{"compound": "BaTh2Sb4Te2", "space_group": "I4/mmm", "method": "r2SCAN+rVV10", "conventional cell volume (18 atoms) [Å³]": 581.8}
{"compound": "ScAuAg", "space_group": "P4/mmm", "method": "N12", "conventional cell volume (6 atoms) [Å³]": 108.7}
{"compound": "Hf4BN3", "space_group": "Pm-3m", "method": "r2SCAN", "conventional cell volume (8 atoms) [Å³]": 96.78, "volume per atom [Å³]": 12.10}
{"compound": "Sc2AlN3", "space_group": "I4/mmm", "method": "PBE+rVV10L", "conventional cell volume [Å³]": 127.1, "number of atoms in the cell": 12}
{"compound": "CdS", "space_group": "P63/mmc", "method": "r2SCAN+D4", "conventional cell volume (4 atoms) [Å³]": 81.62}
{"compound": "LaMo2B6", "space_group": "Immm", "method": "r2SCAN", "conventional cell volume [Å³]": 193.3, "number of formula units Z": 2, "volume per atom [Å³]": 10.74}
{"compound": "CaTm2O4", "space_group": "Fd-3m", "method": "HSE06", "conventional cell volume (56 atoms) [Å³]": 845.0}
{"compound": "Al2AsP", "space_group": "P3m1", "method": "LDA", "conventional cell volume [Å³]": 170.3, "number of formula units Z": 2}
{"compound": "Ca3S2F4", "space_group": "Pmc21", "method": "r2SCAN", "conventional cell volume [Å³]": 295.9, "number of formula units Z": 2, "volume per atom [Å³]": 16.44}
{"compound": "NdCo2Si2", "space_group": "I4/mmm", "method": "r2SCAN", "conventional cell volume (10 atoms) [Å³]": 153.0, "volume per atom [Å³]": 15.30}
{"compound": "Mg3LaPr2Ag3", "space_group": "Amm2", "method": "SevenNet-l3i5 (machine-learned potential)", "conventional cell volume (Z = 2) [Å³]": 470.3, "volume per atom [Å³]": 26.13}
{"compound": "MnNiAl2", "space_group": "P4/mmm", "method": "r2SCAN", "conventional cell volume (Z = 1) [Å³]": 50.76}
{"compound": "A15 W3Si", "space_group": "Pm-3n", "method": "WC", "conventional cell volume [Å³]": 119.2, "number of formula units Z": 2, "volume per atom [Å³]": 14.90}
{"compound": "NaCrGe2O6", "space_group": "C2/c", "method": "PBE", "conventional cell volume (40 atoms) [Å³]": 476.4}
{"compound": "BaPt2Si", "space_group": "Pnma", "method": "r2SCAN", "conventional cell volume [Å³]": 362.1, "number of formula units Z": 4}
{"compound": "MgMn2CrN4", "space_group": "Pmn21", "method": "r2SCAN", "conventional cell volume [Å³]": 187.0, "number of atoms in the cell": 16, "volume per atom [Å³]": 11.69}